Computed values

V6Cr5Mn [Immm] was studied in r²SCAN, where its magnetic moment equals 3.43 μB per formula unit.
Within GGA-PBEsol, LiCa$_{2}$PtN$_{2}$ [Pmmm] is found to have a magnetic moment of 0.00 μB per formula unit.
Within r²SCAN+U, PbFe$_{6}$O$_{10}$ [F23] is found to have a magnetic moment of 0.00 μB per formula unit.
Within r²SCAN+rVV10, KMgP [P6$_{3}$/mmc] is found to have a magnetic moment of 0.00 μB per formula unit.
Ba2ZrGeO6 [Fm-3m] was studied in HSE, where its magnetic moment equals 0.00 μB per formula unit.
Within r²SCAN, MnRuAs [P$\bar{6}$2m] is found to have a magnetic moment of 4.10 μB per formula unit.
YBi$_{2}$O$_{4}$Se [P4/mmm] was studied in r²SCAN, where its magnetic moment equals 0.00 μB per formula unit.
Ca2LaFeO6 [R-3] was studied in PW91+U (remark: another spin order may be lower), where its magnetic moment equals 3.0 μB per formula unit.
LuRhIn5 [P4/mmm] was studied in r²SCAN, where its magnetic moment equals 0.00 μB per formula unit.
Within r²SCAN, Mn$_{2}$Co$_{21}$B$_{6}$ [Fm$\bar{3}$m] is found to have a magnetic moment of 36.26 μB per formula unit.
Within r²SCAN, Cu7Ge2 [Im-3m] is found to have a magnetic moment of 0.00 μB per formula unit.
Ir$_{10}$CoNi [I4/mmm] was studied in TASK (remark: another spin order may be lower), where its magnetic moment equals 3.77 μB per formula unit.
Sc4VMo7B8C4 [Amm2] was studied in r²SCAN, where its magnetic moment equals 0.00 μB per formula unit.
Within HSEsol, RuZn$_{8}$Si$_{7}$Sb$_{16}$ [I$\bar{4}$] is found to have a magnetic moment of 0.00 μB per formula unit.
Y2TiO5 [C2/c] was studied in r²SCAN+rVV10, where its magnetic moment equals 0.00 μB per formula unit.
Within r²SCAN+rVV10, Co2NBr [C2] is found to have a magnetic moment of 0.00 μB per formula unit.
Within r²SCAN, K2CO3 [P-62m] is found to have a magnetic moment of 0.00 μB per formula unit.
Within HSE, ScMoO$_{3}$ [P$\bar{1}$] is found to have a magnetic moment of 0.00 μB per formula unit.
Within AM05, Mn$_{3}$Fe$_{3}$GaBi [P$\bar{6}$m2] (remark: another spin order may be lower) is found to have a magnetic moment of 12.24 μB per formula unit.
ThCuTlPo$_{3}$ [Cmcm] was studied in r²SCAN+rVV10, where its magnetic moment equals 0.00 μB per formula unit.
Mn2CoH6 [Fm-3m] was studied in r²SCAN, where its magnetic moment equals 0.00 μB per formula unit.
BaCoSe2 [C2/c] was studied in r²SCAN+rVV10, where its magnetic moment equals 0.00 μB per formula unit.
Fe$_{2}$Sn$_{3}$Si [I4mm] was studied in AM05 (remark: another spin order may be lower), where its magnetic moment equals 2.47 μB per formula unit.
Within r²SCAN, Ti$_{2}$V$_{3}$B$_{2}$N$_{3}$ [Cmmm] is found to have a magnetic moment of 0.00 μB per formula unit.
rock-salt titanium(III) nitride was studied in GGA-PBE, where its magnetic moment equals 0.00 μB per formula unit.
YRh$_{3}$Ga$_{2}$ [Imma] was studied in r²SCAN, where its magnetic moment equals 0.00 μB per formula unit.
Na$_{6}$FeBr$_{6}$Cl$_{2}$ [Fm$\bar{3}$m] was studied in r²SCAN+U+rVV10, where its magnetic moment equals 0.00 μB per formula unit.
monoclinic RuCa2SbO6 [C2/m] was studied in GGA-PBEsol (remark: another spin order may be lower), where its magnetic moment equals 0.99 μB per formula unit.
LaTiI6 [R3] was studied in r²SCAN+rVV10 (remark: the magnetic order is undecided), where its magnetic moment equals 1.00 μB per formula unit.
Within r²SCAN+U, SrCa$_{7}$Mn$_{6}$Al$_{2}$O$_{20}$ [P1] is found to have a magnetic moment of 8.00 μB per formula unit.
L12 MnPt$_{3}$ was studied in MGGAC, where its magnetic moment equals 4.76 μB per formula unit.
KPuO(AsO$_{4}$) [C2/c] was studied in r²SCAN, where its magnetic moment equals 4.0 μB per formula unit.